Computed values

Calculations on Mg₃TeSe₂ in Cc, #9 with r2SCAN+rVV10 yield an elastic shear modulus of 16 GPa and a tensile modulus of 42 GPa.
Calculations on CaTiF₆ in Fm3̄m, #225 with r2SCAN yield a net magnetization of 0.00 μ_B/atom.
Calculations on ordered MgS₀.₂₅Se₀.₇₅ in R3m, #160 with HSE06 yield a computed band gap Eg of 3.66 eV.
With PET-OMat-S (machine-learned potential), we obtain for ordered Sn₀.₂₅Si₀.₃₇₅Ge₀.₃₇₅ in Pm, #6 an E_f of 0.09 eV per atom.
Calculations on L12 Pd₃Au in Pm3̄m, #221 with r2SCAN yield a C_abs/V of a small sphere in water (400–700 nm) of 19 μm²/μm³ and a C_abs/V of a small sphere in water (700–1350 nm) of 3.9 μm²/μm³.
Calculations on BaCa₂MgSe₄ in Cmcm, #63 with r2SCAN+rVV10 yield an elastic constant C11 of 92.9 GPa, an elastic constant C12 of 34.7 GPa, an elastic constant C13 of 25.6 GPa, an elastic constant C22 of 80.9 GPa, an elastic constant C23 of 26.1 GPa and an elastic constant C33 of 73.3 GPa.
With dielectric-dependent PBE0, we obtain for an amorphous Ta₀.₇Si₀.₃O₂.₃₅/GaN stack (remark: a learned potential made the glass) a computed insulator band gap of 6.19 eV.
Calculations on SnSSe in P63mc with rev-vdW-DF2 yield a volume per atom of 24.8 Å³/atom.
Calculations on Ba₂Au₄ZnIn₃ in P4̄m2, #115 with r2SCAN yield a reflectance at a wavelength of 450 nm of 64 %, a reflectance at a wavelength of 550 nm of 64 %, a reflectance at a wavelength of 633 nm of 68 % and a reflectance at a wavelength of 650 nm of 68 %.
With r2SCAN+U, we obtain for CrNbO₄ in Pbcn, #60 a volume per atom of 10.6 Å³/atom.
Calculations on PtAgAu2 in P4/mmm with r2SCAN yield a worst-axis ρ0λ of 11.1 ×10⁻¹⁶ Ω m².
Calculations on LaSn in Cmcm, #63 with PBEsol+SOC yield a plasma energy ħω_p along a of 1.5 eV, a b-axis plasma energy of 2.5 eV and a plasma frequency ωp along c of 4.0 eV.
Calculations on C₂H₁₈MgN₂O₁₂S₂ in P1̄, #2 with r2SCAN+rVV10 yield a mean atoms-in-molecules (AIM) basin volume for N of 12.6 Å^3, a mean atoms-in-molecules (AIM) basin volume for H of 2.8 Å^3, a mean atoms-in-molecules (AIM) basin volume for Mg of 4.6 Å^3, a mean atoms-in-molecules (AIM) basin volume for C of 7.8 Å^3, a mean atoms-in-molecules (AIM) basin volume for S of 3.5 Å^3 and a mean atoms-in-molecules (AIM) basin volume for O of 16.5 Å^3.
With r2SCAN+U, we obtain for Sc₃VO₆ in R3̄, #148 an E_f of -3.59 eV per atom.
With r2SCAN+rVV10 shifted to the HSE06 gap, we obtain for KLiSrBr₄ in P2₁/m, #11 a refractive index nb at 589 nm of 1.75, a refractive index for 589 nm light polarised at an angle of 29° to the a-axis of 1.76 and a n (λ = 589 nm, E at 11° to c) of 1.77.
With HSE06, we obtain for C₆H₂Ag₂N₂O₄ in P4₃, #78 a computed direct band gap of 2.82 eV and a computed E_gap with SO coupling of 2.79 eV.